{"formula": "As₄Nb₃", "sg": "R3̄m", "xc": "r2SCAN+rVV10", "ρ [g cm⁻³]": 7.37, "ΔE vs. competing phases [meV atom⁻¹]": 169, "cohesive energy (E_coh) [eV per atom]": 5.22, "density of states at the Fermi level [per eV per atom]": 0.51}
{"formula": "Sr3Pb2SnTe6", "sg": "C2/m", "xc": "r²SCAN", "ρ [g cm⁻³]": 5.97, "ΔE vs. competing phases [meV atom⁻¹]": 35, "cohesive energy (E_coh) [eV per atom]": 3.52}
{"formula": "C₃Nb₄", "sg": "R3m", "xc": "r²SCAN", "ρ [g cm⁻³]": 7.73}
{"formula": "HfV3Al12", "sg": "P42/mnm", "xc": "r²SCAN", "ρ [g cm⁻³]": 4.50, "ΔE vs. competing phases [meV atom⁻¹]": 24, "cohesive energy (E_coh) [eV per atom]": 4.31, "density of states at the Fermi level [per eV per atom]": 0.24}
{"formula": "LaAgSb2", "sg": "P4/nmm", "xc": "r2SCAN+rVV10", "ρ [g cm⁻³]": 7.70, "ΔE vs. competing phases [meV atom⁻¹]": -63, "cohesive energy (E_coh) [eV per atom]": 4.11, "density of states at the Fermi level [per eV per atom]": 0.17}
{"formula": "Bi₂Sn₃", "sg": "Immm", "xc": "r2SCAN+rVV10", "ρ [g cm⁻³]": 8.72}
{"formula": "HfN₂W", "sg": "P4/mmm", "xc": "r²SCAN", "ρ [g cm⁻³]": 14.93, "ΔE vs. competing phases [meV atom⁻¹]": 467, "cohesive energy (E_coh) [eV per atom]": 6.81, "density of states at the Fermi level [per eV per atom]": 0.49}
{"formula": "Mo₃Te₅", "sg": "R3̄m", "xc": "r2SCAN+rVV10", "ρ [g cm⁻³]": 7.53, "ΔE vs. competing phases [meV atom⁻¹]": 36, "cohesive energy (E_coh) [eV per atom]": 4.08, "density of states at the Fermi level [per eV per atom]": 0.23}